Computed values

Task: estimate the r²SCAN+rVV10 result for C20H38N2O8 (space group P-1).
Answer: hull distance 183 meV/atom, E<sub>coh</sub> per atom 4.36 eV atom⁻¹ and mass per unit volume 1.38 g cm⁻³

Task: estimate the r²SCAN+rVV10 result for La<sub>8</sub>Te<sub>4</sub>SeS<sub>3</sub> (space group R-3m).
Answer: PDOS(E<sub>F</sub>) of lanthanum 5d orbitals per eV per atom of La 0.46, PDOS(E<sub>F</sub>) of lanthanum 4f orbitals per eV per atom of La 0.10, PDOS(E<sub>F</sub>) of tellurium 5s orbitals per eV per atom of Te 0.002, PDOS(E<sub>F</sub>) of tellurium 5p orbitals per eV per atom of Te 0.045, PDOS(E<sub>F</sub>) of selenium 4p orbitals per eV per atom of Se 0.029 and PDOS(E<sub>F</sub>) of sulfur 3p orbitals per eV per atom of S 0.024

Task: estimate the DFT-HSE06 result for Lu<sub>4</sub>Ga<sub>2</sub>O<sub>9</sub> (space group P2<sub>1</sub>/c).
Answer: E<sub>f</sub> -3.1 eV atom⁻¹

Q: What does DFT-r2SCAN give for Zr3Pd2PtIn3 (space group P-62m)?
A: The colour parameter L* is 79, the CIELAB a* is 0.00, the b* is 6 and the chroma in the CIE L*a*b* colour space is 6.

Task: estimate the DFT-r2SCAN result for La<sub>3</sub>V<sub>2</sub>N<sub>6</sub> (space group I4/mmm).
Answer: ε<sub>2</sub>^inter(3 eV) 10 and ε<sub>2</sub>^inter(5 eV) 7.2

Q: What does DFT-r2SCAN give for the neutral point defect Vac<sub>Si</sub> in FeAl<sub>3</sub>Si<sub>2</sub> (space group Pbcn) (Si-rich) (remark: ends as Al on Si's site beside a vacancy of Al)?
A: The formation energy is 1.1 eV.

Task: estimate the DFT-r2SCAN result for SrPd<sub>2</sub>As<sub>2</sub> (space group I4/mmm).
Answer: electric field gradient (EFG) V<sub>zz</sub> at strontium nuclei -1.18 ×10²¹ V/m², EFG asymmetry parameter η at the Sr site 0.00, Sr quadrupolar coupling constant C<sub>Q</sub> (absolute value) 8.73 MHz, highest Sr NQR frequency 1.45 MHz, electric field gradient (EFG) V<sub>zz</sub> at arsenic nuclei 13.9 ×10²¹ V/m² and EFG asymmetry parameter η at the As site 0.00

Task: estimate the r²SCAN+rVV10 shifted to the HSE06 gap result for Fr<sub>3</sub>BrF<sub>2</sub> (space group Immm).
Answer: n<sub>∞</sub> 1.63, clamped-ion dielectric permittivity ε(∞) 2.65, refractive index at 589 nm 1.65, long-wavelength refractive-index anisotropy 0.009, refractive-index anisotropy at 589 nm 0.011 and Abbe no. 46